DFT results

crystal, symmetry, case, functional, remark, result
SnZn8Mg3, "P3m1, #156", -, DFT (r2SCAN), "metallic, and in good metals electrons carry most of the heat", bulk over shear modulus 3.12; longitudinal sound speed 4.17 km/s; transverse sound speed 1.98 km/s; mean sound speed 2.22 km/s; Debye temperature 259 K; minimum lattice thermal conductivity 0.69 W/(m K)
TlCl2Br, "Cm, #8", -, HSE06+BSE, -, binding energy of the lowest direct exciton 0.847 eV; energy of the lowest bright exciton 2.250 eV
Mo16S31, "R3m, #160", -, r²SCAN+rVV10, -, volume 18 Å³ per atom
TiZr3Sr4O12, "P-1, #2", at 300 K, DFT (r2SCAN), -, isochoric heat capacity 2.53 MJ/(m³ K); cubic forces at classical thermal displacements percent of harmonic 14
Ru3HfBa4O12, "R-3m, #166", -, DFT (r2SCAN), -, mean Bader charge (Ba) 1.62 e; mean Bader charge (Hf) 2.65 e; mean Bader charge (Ru) 1.74 e; mean Bader charge (O) -1.19 e
ErNaCl4, "P2/c, #13", -, hybrid DFT (HSE06), -, largest spin moment on one atom 2.960 μB
Pt2CdSi2, "C2/m, #12", on the lattice of MgPt2Si2, r²SCAN-L, -, density of states within about 0.2 eV of the Fermi level 0.326 states/eV per atom
alphaII-VO5P (001), -, terminated by O over 4 O, r²SCAN+rVV10, -, outer atoms move out from slab middle (O) 0.03 Å